DD-RSH-CAM predicts that H in an interstitial position in monoclinic Hg₂As₃Br (space group No. 15) (remark: further charges may be stable) has a transition level above valence band (+1/-1) of 1.38 eV and a transition level below conduction band (+1/-1) of 0.08 eV.

HSE06 hybrid DFT gives an Al monovacancy in orthorhombic Ca₂Al₂Sn₂O₉ (space group No. 60) a transition level above valence band (-2/-3) of 3.14 eV and a transition level below conduction band (-2/-3) of 1.69 eV.

HSE06 hybrid DFT predicts that the complex formed by substitutional Zn on the Ga site and substitutional Ca on the Ga site in monoclinic gallium oxide (remark: the host may rearrange around Ca_Ga–Zn_Ga(+1)) has a transition level above valence band (+1/0) of 0.52 eV and a transition level below conduction band (+1/0) of 3.66 eV.

HSE06 hybrid DFT predicts that the complex formed by substitutional W on the Hf site and substitutional Sr on the Hf site in m-hafnium oxide (remark: the host may rearrange around Sr_Hf–W_Hf(+2)) has a transition level above valence band (+2/0) of 0.79 eV and a transition level below conduction band (+2/0) of 4.90 eV.

DD-RSH-CAM predicts that H in an interstitial position in CrVO4-type indium vanadate has a transition level above valence band (+1/0) of 3.18 eV and a transition level below conduction band (+1/0) of 3.20 eV.

PBE0 predicts that the complex formed by antisite Si on the Hf sublattice and antisite Si on the Hf sublattice in tetragonal hafnium silicate (space group No. 141) (remark: some electrons of Si_Hf–Si_Hf(-4) may be the host's own; Si_Hf–Si_Hf(-4) may not be converged) has a transition level above valence band (-2/-4) of 7.15 eV.

HSE06 hybrid DFT gives substitutional N on the O site in trirutile-type magnesium bismuthate (4f site at (0.3, 0.3, 0)) a transition level above valence band (+1/0) of 1.02 eV and a transition level below conduction band (+1/0) of 0.01 eV.

HSE06 hybrid DFT gives interstitial Sm in SmOF (space group R-3m) (remark: 4f levels left out) a transition level above valence band (+3/+2) of 3.79 eV, a transition level below conduction band (+3/+2) of 2.45 eV, a transition level above valence band (+2/+1) of 4.15 eV, a transition level below conduction band (+2/+1) of 2.09 eV, a transition level above valence band (+1/0) of 5.14 eV and a transition level below conduction band (+1/0) of 1.10 eV.

r²SCAN with HSE06 band edges gives Ag on Sn's site in Ag2SnGeS4 (space group Pmn21) a transition level above valence band (0/-1) of 0.08 eV, a transition level below conduction band (0/-1) of 2.11 eV, a transition level above valence band (-1/-3) of 1.88 eV and a transition level below conduction band (-1/-3) of 0.32 eV.

r²SCAN with HSE06 band edges gives antisite N on the Ga sublattice in trigonal InGa₃N₄ (space group No. 156) (1b position, fractional coordinates 1/3, 2/3, 0.74) (remark: further charges may be stable) a transition level above valence band (+2/0) of 0.99 eV and a transition level below conduction band (+2/0) of 0.87 eV.

DD-RSH-CAM predicts that Ru in an interstitial position in 2H-aluminum nitride has a transition level above valence band (+3/+2) of 0.90 eV, a transition level below conduction band (+3/+2) of 5.57 eV, a transition level above valence band (+2/+1) of 4.00 eV, a transition level below conduction band (+2/+1) of 2.47 eV, a transition level above valence band (-1/-2) of 5.67 eV and a transition level below conduction band (-1/-2) of 0.80 eV.

DD-RSH-CAM gives H in an interstitial position in orthorhombic Zr₃O₃N₂ (space group No. 63) (remark: further charges may be stable) a transition level above valence band (+1/-1) of 3.41 eV and a transition level below conduction band (+1/-1) of 1.41 eV.

r²SCAN with HSE06 band edges predicts that Li on Be's site in BeO (space group P42/mnm) (remark: further charges may be stable) has a transition level above valence band (0/-1) of 1.94 eV and a transition level below conduction band (0/-1) of 7.20 eV.

HSE06 hybrid DFT gives substitutional As on the Te site in orthorhombic digallium pentatelluride (space group No. 36) (on the 4a site, fractional coordinates 0, 0.24, 0.27) (remark: further charges may be stable) a transition level above valence band (+1/-1) of 0.15 eV and a transition level below conduction band (+1/-1) of 1.09 eV.

r²SCAN+rVV10 with HSE06 band edges predicts that substitutional Al on the Ge site in chalcopyrite MgGeSb₂ has a transition level above valence band (0/-1) of 0.02 eV and a transition level below conduction band (0/-1) of 0.98 eV.

HSE06 hybrid DFT gives the complex formed by H in an interstitial position and a Sc monovacancy in cubic scandium oxide (remark: the host may rearrange around v_Sc–H_i(+1)) a transition level above valence band (+1/0) of 1.47 eV and a transition level below conduction band (+1/0) of 4.23 eV.

DD-RSH-CAM gives substitutional Cl on the O site in orthorhombic Ca₂PdO₄ (space group No. 55) (Wyckoff site 4g, x = 0.21, y = 0.05, z = 0) a transition level above valence band (+1/0) of 1.82 eV and a transition level below conduction band (+1/0) of 1.70 eV.

HSE06 hybrid DFT gives F on Se's site in AgMgGaSe3 (space group Cm) (site 2a at 0.5 0 0.72) a transition level above valence band (+1/-1) of 1.17 eV and a transition level below conduction band (+1/-1) of 0.13 eV.

HSE06 hybrid DFT gives substitutional F on the S site in tetragonal Cu₂AlBS₄ (space group No. 82) (remark: further charges may be stable) a transition level above valence band (+1/-1) of 2.04 eV and a transition level below conduction band (+1/-1) of 0.96 eV.

HSE06 hybrid DFT gives substitutional Cr on the vanadium site in tetragonal scheelite bismuth vanadate (space group No. 88) (remark: further charges may be stable) a transition level above valence band (+1/-1) of 1.61 eV and a transition level below conduction band (+1/-1) of 1.68 eV.

r2SCAN meta-GGA predicts that the complex formed by H in an interstitial position and substitutional Ga on the Si site in 4H-silicon carbide has a transition level above valence band (0/-2) of 2.16 eV.

r²SCAN with HSE06 band edges gives a Ga monovacancy in α′-gallium(III) sulfide (space group No. 9) (on the 4a site, fractional coordinates 0.16, 0.4, 0.49) (remark: further charges may be stable) a transition level above valence band (+2/+1) of 0.29 eV, a transition level below conduction band (+2/+1) of 2.66 eV, a transition level above valence band (+1/-1) of 0.70 eV, a transition level below conduction band (+1/-1) of 2.24 eV, a transition level above valence band (-1/-3) of 1.43 eV and a transition level below conduction band (-1/-3) of 1.52 eV.

r²SCAN+rVV10 with HSE06 band edges gives antisite Te on the Cd sublattice in tetragonal MgCdTe₂ (space group No. 115) (remark: further charges may be stable) a transition level above valence band (+2/+1) of 0.27 eV, a transition level below conduction band (+2/+1) of 2.10 eV, a transition level above valence band (+1/0) of 0.68 eV, a transition level below conduction band (+1/0) of 1.68 eV, a transition level above valence band (0/-2) of 1.66 eV and a transition level below conduction band (0/-2) of 0.71 eV.

r²SCAN with HSE06 band edges gives substitutional Al on the Sn site in rhombohedral RbSn₂(PO₄)₃ (space group No. 148) (direct coordinates 0 0 0.15, Wyckoff symbol 6c) (remark: further charges may be stable) a transition level above valence band (0/-1) of 2.02 eV and a transition level below conduction band (0/-1) of 3.69 eV.